NbCrMo (Imma) / HSE / cell volume V (Z = 4): 182.9 Å³
tetragonal Fe8Zn (I4/mmm) / r²SCAN / unit cell volume: 214.0 Å³ / number of formula units Z: 2
Ti4InSiC2 (P-6m2) / SevenNet-0 (machine-learned potential) / unit cell volume: 112.5 Å³ / number of atoms in the cell: 8 / volume per atom: 14.06 Å³
AuSnSb (P213) / GGA-PBEsol / volume of the conventional unit cell: 291.9 Å³ / number of formula units Z: 4
cubic CuBr2 (Pa-3) / r²SCAN (remark: doubtful) / volume of the conventional unit cell: 262.3 Å³ / number of formula units Z: 4 / volume per atom: 21.86 Å³
36H-SiC (P3m1) / r²SCAN / unit cell volume: 743.9 Å³ / number of formula units Z: 36
rhombohedral InGaNAs (R3m) / LDA / volume of the conventional unit cell (hexagonal axes): 218.6 Å³ / number of formula units Z: 3 / volume per atom: 18.22 Å³
orthorhombic Sr2CuPdAl6 (Amm2) / AM05 / unit cell volume: 403.9 Å³ / number of formula units Z: 2
La2NiAlO6 (C2/m) / r2SCAN+U / unit cell volume: 224.4 Å³ / number of atoms in the cell: 20 / volume per atom: 11.22 Å³
cubic SbTe (Fm-3m) / GGA-PBEsol / volume of the conventional unit cell (Z = 4): 242.7 Å³ / volume per atom: 30.33 Å³
Al2Co5Ni (I4/mmm) / PET-OMat-S (machine-learned potential) / unit cell volume: 182.1 Å³ / number of formula units Z: 2
monoclinic BaSrH3Cl (C2/m) / PET-OMat-S (machine-learned potential) / unit cell volume: 459.9 Å³ / number of atoms in the cell: 24